Simulation summary

According to PBE+U, LiFeNbO₄ [P4₃22, no. 95] has a total spin moment of 0.00 μB/formula unit.

According to r2SCAN meta-GGA, V₅Mn [C2/m, no. 12] has a net moment of 0.00 μB/formula unit.

At the r2SCAN meta-GGA level, GaSbO₄ [P4̄2₁m, no. 113] shows a total magnetization per formula unit of 0.00 Bohr magnetons.

According to r2SCAN meta-GGA, HfCo₃ [Pm3̄m, no. 221] has a net magnetic moment of 2.8 μB per formula unit.

According to r²SCAN+U, CoBrCl [Pna2₁, no. 33] has a total spin moment of 0.00 μB per formula unit.

At the r²SCAN+rVV10 level, InI3 [R-3] shows a total magnetization per formula unit of 0.00 Bohr magnetons.

At the r2SCAN meta-GGA level, PbGe₁₂Si₁₁O₄₆(O₂) [P1, no. 1] shows a magnetic moment of 0.00 μB/formula unit.

At the r2SCAN meta-GGA level, CuCrHfS4 [P2/m] shows a magnetic moment of 0.00 μB per formula unit.